## rhombohedral S₂W, conduction electrons
PBEsol on HSE06 bands with spin–orbit coupling results
remark: The mobility isn't shown to be converged with the carriers' mesh of wavevectors; Its two meshes differ by a factor of 1.5 or more, so the mobility and what follows from it may be far off; The power factor isn't converged with the carriers' mesh of wavevectors
effective density of states (300 K): 3.2 ×10¹⁹ per cm³
model-predicted Seebeck coefficient α at a doping level of 1e18 cm⁻³ and T = 300 K: -430 μV K⁻¹
modeled maximum power factor at 300 K: 120 μW/(cm K²)
high-frequency dielectric constant: 10.0
static dielectric constant ε_0: 10.1